Simulation summary

Crystal; Space group; Case; Functional; Remark; Result; experiment
olivine-type CoLiPO4; -; -; r2SCAN+U; -; "gap slope with pressure -13.1 meV/GPa; calculated gap slope with log volume 1.35 eV; calculated least direct gap slope with log volume 1.35 eV; log moment slope with log volume 0.04; hydrostatic bulk modulus 103 GPa"; -
Pt7Cr; Fm-3m; -; r²SCAN; -; "magnetisation 0.41 T; spin polarisation at Fermi level 25 %"; -
MnF3; P212121; -; r2SCAN+U+rVV10; -; "density 3.89 g/cm³; energy above competing phases 75 meV/atom"; MnF3 (triclinic, distorted rhombohedral, P-1): density = 3.66 g/cm³ (powder, X-ray diffraction)
Co4Fe3Ge2; P-3m1; -; PBEsol; -; "electron phonon coupling lambda (carriers by spin, minority) 0.34; transport electron phonon coupling (carriers by spin, minority) 0.30"; -
rock-salt LuTe; Fm-3m; (100) surface; r2SCAN+rVV10; -; surface energy 0.39 J/m²; -
Al3Sc(111) on B-ended ScB2(0001) (aluminium diboride structure); -; -; r2SCAN+rVV10; -; "work of separation 4.05 J/m²; work of adhesion (at most twice the metal's surface energy) 3.00 J/m²; contact angle 0 degrees; spacing 1.83 Å"; -
NbTiGe; P-62m; -; PBEsol; doubtful; resistivity at 300 K 116.7 μΩ cm; -
ordered In0.5Ga0.5N; I-42d; interstitial H (H_{i}); r2SCAN with HSE06 band edges; -; "transition level above valence band (+1/0) 1.49 eV; transition level below conduction band (+1/0) 0.01 eV"; -
Ti3NiIr2Zn2Al; Amm2; -; r²SCAN; -; net spin moment (with spin-orbit coupling) 0.08 μB per formula unit; -
MnS; I4/m; -; HSE06; -; "largest atomic moment 4.28 μB; magnetisation 0.00 T; lead of parallel spins over the best other order -125.4 meV per magnetic atom"; MnS (α, Fm-3m): ordered moment = 5 μB (for Mn, 4.2 K)
ScY5S6; C2/m; -; r²SCAN; -; "shear modulus 49.1 GPa; Young's modulus 127 GPa; Poisson ratio 0.29; density 4.59 g/cm³; hydrostatic bulk modulus 100 GPa; universal anisotropy index 2.5"; -
C16H8N2; P-1; at 4 GPa; SCC-DFTB+LJ (tight binding); doubtful; hole mass (harmonic mean over directions) 5.657 m_e; -